First-principles data

With r²SCAN, we obtain for Cu<sub>3</sub>PdMg<sub>4</sub> in P4/mmm, tetragonal an energy above the hull (EAH) of 48 meV atom⁻¹, an atomisation energy per atom of 3.06 eV per atom, a density of states at the Fermi level of 0.30 per eV per atom, an unrenormalized Sommerfeld coefficient γ<sub>0</sub> of 5.60 mJ/(mol K²) and a volumetric mass density of 5.33 g cm⁻³.